DFT results

* ordered Cs2Te0.5Se0.5 [P4/mmm]: r2SCAN+rVV10 shifted to the HSE06 gap ordinary index n_o at 589 nm (E ⊥ c) 2.01, refractive index n_c at 589 nm 2.02
* CrSeS [P-6m2]: r2SCAN+rVV10 shifted to the HSE06 gap ordinary index n_o at 589 nm (E ⊥ c) 4.31, refractive index n_c at 589 nm 3.67
* Tl3Tb2YTe6 [C2/m]: r2SCAN+rVV10 shifted to the HSE06 gap refractive index n_b at 589 nm 3.48, a-axis refractive index at 589 nm 3.48, refractive index along c* at a wavelength of 589 nm 3.56
* HfPN3 [C2/c]: r2SCAN shifted to the HSE06 gap n (λ = 589 nm, E at 26° to a) 2.42, refractive index n_b at 589 nm 2.43, refractive index (589 nm, 41° from c) 2.57
* BiInS3 [Pnma]: r2SCAN+rVV10 shifted to the HSE06 gap a-axis refractive index at 589 nm 3.18, refractive index n_b at 589 nm 3.31, refractive index n_c at 589 nm 3.43
* Ti2Ni2GaSb [I-42d]: r2SCAN shifted to the HSE06 gap ordinary index n_o at 589 nm (E ⊥ c) 5.00, refractive index n_c at 589 nm 4.29
* Tl2HfBr2Cl4 [C2/m]: r2SCAN+rVV10 shifted to the HSE06 gap principal refractive index at 589 nm (axis close to the bc-plane normal) 2.09, refractive index n_b at 589 nm 2.10, refractive index (589 nm, 4° from c) 2.11
* CaCoSi4O10 [Ccce]: r2SCAN+U shifted to the HSE06 gap a-axis refractive index at 589 nm 1.63, refractive index n_b at 589 nm 1.62, refractive index n_c at 589 nm 1.61
* NiS6F2 [C2/m]: r2SCAN+rVV10 shifted to the HSE06 gap refractive index (589 nm, 9° from c) 2.07, refractive index n_b at 589 nm 2.32, principal refractive index at 589 nm (axis close to the bc-plane normal) 2.68
* BaCoPuO6 [P-31c]: r2SCAN+U shifted to the HSE06 gap ordinary index n_o at 589 nm (E ⊥ c) 2.48, refractive index n_c at 589 nm 2.22
* Rb2GdScS4 [P-3m1]: r2SCAN+rVV10 shifted to the HSE06 gap ordinary index n_o at 589 nm (E ⊥ c) 2.40, refractive index n_c at 589 nm 2.25
* CmCoH4 [Cmcm]: r2SCAN shifted to the HSE06 gap a-axis refractive index at 589 nm 3.68, refractive index n_b at 589 nm 3.65, refractive index n_c at 589 nm 3.58
* Ti3O5(SO3) [P1]: r2SCAN+U shifted to the HSE06 gap n (λ = 589 nm, E at 43° to a) 2.03, real part of the refractive index at 589 nm with the electric field 30° off the b axis 2.19, refractive index (589 nm, 41° from c) 2.23
* C10H4I2O3 [P-1]: r2SCAN+rVV10 shifted to the HSE06 gap n (λ = 589 nm, E at 24° to a) 1.72, refractive index (589 nm, 41° from c) 2.25, real part of the refractive index at 589 nm with the electric field 32° off the b axis 2.29
* Rb3K2AuP2 [R-3m]: r2SCAN+rVV10 shifted to the HSE06 gap ordinary index n_o at 589 nm (E ⊥ c) 2.59, refractive index n_c at 589 nm 3.50
* RaZrN2 [P4/nmm]: r2SCAN shifted to the HSE06 gap ordinary index n_o at 589 nm (E ⊥ c) 2.88, refractive index n_c at 589 nm 2.78
* C10H6O4 [P2_1/c]: r2SCAN+rVV10 shifted to the HSE06 gap refractive index (589 nm, 52° from c) 1.64, refractive index n_b at 589 nm 2.00, n (λ = 589 nm, E at 34° to a) 3.04
* C9H13Cl2CoNS2 [P-1]: r2SCAN+rVV10 shifted to the HSE06 gap n (λ = 589 nm, E at 35° to a) 1.72, real part of the refractive index at 589 nm with the electric field 51° off the b axis 1.80, real part of the refractive index at 589 nm with the electric field 42° off the b axis 1.82
* P3BrCl14 [I4/m]: r2SCAN+rVV10 shifted to the HSE06 gap ordinary index n_o at 589 nm (E ⊥ c) 2.03, refractive index n_c at 589 nm 2.06
* Zn2Mn2Nb2O9 [P-3c1]: r2SCAN+U shifted to the HSE06 gap ordinary index n_o at 589 nm (E ⊥ c) 2.29, refractive index n_c at 589 nm 2.15
* TlGaBr4 [P2_1/c]: r2SCAN+rVV10 shifted to the HSE06 gap refractive index n_b at 589 nm 2.00, refractive index (589 nm, 19° from c) 2.01, n (λ = 589 nm, E at 38° to a) 2.02
* Na2Mn2Se3 [C2/c]: r2SCAN shifted to the HSE06 gap a-axis refractive index at 589 nm 2.34, refractive index along c* at a wavelength of 589 nm 2.37, refractive index n_b at 589 nm 2.41
* NiCoCm2O6 [R-3]: r2SCAN+U shifted to the HSE06 gap ordinary index n_o at 589 nm (E ⊥ c) 4.74, refractive index n_c at 589 nm 4.51